crystal & symmetry & functional & orientation-averaged linear expansion coefficient α(300 K) [10⁻⁶/K] & mean CLTE, 300 K to 1000 K [10⁻⁶/K] & full-QHA average linear expansion coefficient α at 300 K [10⁻⁶/K] & Grüneisen parameter γ at 300 K & (∂P/∂T)_V at 300 K [MPa/K] & zero-point lattice expansion ΔV/V [% of volume] & experiment \\
\hline
scheelite-type LuVO4 & I41/a & DFT-r2SCAN & 6.7 & 7.8 & 6.9 & 1.20 & 3.2 & 0.60 & LuVO4 (zircon, I41/amd): linear thermal expansion coefficient = 6.34 10⁻⁶/K (298 to 1273 K, average over axes, high-temperature XRD) \\